First-principles data

Within r2SCAN meta-GGA, VTa2HfC3 in R3m is found to have a DOS near E_F (about ±0.2 eV) of 0.699 states/eV per atom.
Pt(111) on AlF3(01−12) (rhombohedral trifluoride structure) was studied in r2SCAN+rVV10 with HSE06 band edges, where its electron Schottky barrier equals 2.60 eV.
Ti5Zr in C2/c was studied in r2SCAN meta-GGA, where its formation enthalpy equals 0.03 eV atom⁻¹.
PbSnAlNaO6 in R3 was studied in SCAN, where its electron effective mass equals 0.28 m_e.
Within r2SCAN meta-GGA, Zn2PtPd in Fm-3m is found to have a formation enthalpy of -0.61 eV atom⁻¹.
Pu3GeC in P63/mmc was studied in r2SCAN meta-GGA, where its 400–700 nm absorption cross section per volume of a sphere in water in the small-particle limit equals 13 μm²/μm³ and its 700–1350 nm absorption cross section per volume of a sphere in water in the small-particle limit equals 4.0 μm²/μm³.
Within r2SCAN with spin–orbit coupling, CoFe2 in P-3m1 is found to have a magnetization due to electron spin of 2.47 T. In the lab, CoFe2 (phase not stated) shows a saturation magnetisation of 2.43 T (298 K, saturation induction, approximate composition).
Rh2SrBaN2 in P-4m2 was studied in r2SCAN meta-GGA, where its Ba 5d projected DOS at the Fermi level (states/eV per Ba atom) equals 0.18, its Sr 4d projected DOS at the Fermi level (states/eV per Sr atom) equals 0.16, its Rh 4d projected DOS at the Fermi level (states/eV per Rh atom) equals 0.55 and its N 2p projected DOS at the Fermi level (states/eV per N atom) equals 0.28.
Within r2SCAN meta-GGA, RuBa2O5 in I4mm is found to have a bulk modulus B_0 of 55 GPa.
EuCsS2 in R-3m was studied in r2SCAN+rVV10, where its magnetisation μ_0M equals 0.58 T and its degree of spin polarisation at the Fermi energy equals 100 %.
BaPdPtZn in R3m was studied in r2SCAN meta-GGA, where its spectral extent of optical hyperbolicity equals 0.00 eV and its average interband ε₂ between 800 and 2500 nm equals 24.
The (0001) surface of CuI in P-3m1 (ending in I over Cu, from the bulk band edges) was studied in r2SCAN+rVV10, where its surface ionization potential equals 4.90 eV. Experimentally, CuI (F-43m) has a surface ionisation energy of 5.2 eV.